According to r²SCAN, Sc4AlGeN2 (P-6m2) has a ρλ product along the least favorable axis of 92.6 ×10⁻¹⁶ Ω m².
At the r²SCAN level, VCoSi on 6H-SiC(000-1) shows a specific interfacial energy of 2.64 J/m^2.
At the r²SCAN level, TaNi2Pt6 (No. 12) shows a magnetization M of 0.0 μ_B/atom.
At the r2SCAN+rVV10 level, Al2Se2S (Imm2) (at 300 K) shows a median speed of heat-carrying phonons along the lowest-κ direction of 1.6 km/s and a median lifetime of phonons carrying heat along the worst-conducting direction of 31 ps.
At the r²SCAN level, CuZnF5 (P21/c) shows a rigidity modulus of 21.5 GPa, an elastic modulus (E) of 57.2 GPa, a Poisson's ratio σ of 0.33, a ρ of 4.61 g/cm3, a B of 50.0 GPa and a universal elastic anisotropy index of 4.8.
According to r²SCAN, RbGeON (No. 29) has an electron effective mass along the c axis of 0.27 m0, an electron effective mass along a of 0.32 m0 and a conduction-band effective mass along b of 0.52 m0.
At the r²SCAN level, Pb4GeS4Se (No. 160) shows a mean atomic volume of 26 Å³/atom.
According to r²SCAN, Rh3Sn2Ge (No. 63) has a mean atomic volume of 18 Å³/atom.
At the GGA-PBEsol level, Na2HgSiSSe3 (Cm) shows a heat of formation of -0.7 eV/atom.
According to HSE, boron-site silicon (Si_{B}) in CuBS2 (No. 122) has an E(+/-) - E_VBM of 2.40 eV and an E_CBM - E(+/-) of 0.37 eV.
According to r²SCAN, Ti3Nb3Au (No. 2) has a heat of formation of -0.1 eV/atom.
According to HSE, an indium–silver defect pair (In_{Zn}–Ag_{Zn}) in wurtzite ZnO has a spin magnetic moment in the +1 charge state of 1 Bohr magnetons and a spin magnetic moment in the 0 charge state of 0 Bohr magnetons.
According to r²SCAN, titanite-type CaAlSiO4F has a rigidity modulus of 82.7 GPa, an elastic modulus (E) of 207 GPa, a Poisson's ratio σ of 0.25, a ρ of 3.44 g/cm3, a B of 134 GPa and a universal elastic anisotropy index of 0.93.
At the RPA@r2SCAN level, Ti3NbMn4 (No. 47) (remark: doubtful: it includes the strain energy of another functional's geometry) shows a heat of formation of -0.2 eV/atom.
According to r2SCAN+U, NiAs2O6 (P-31m) has a ρ of 5.76 g/cm3 and a formation energy with respect to competing phases of -52 meV/atom.
At the r²SCAN level, Pb2InGaS5 (No. 36) shows a heat of formation of -0.8 eV/atom.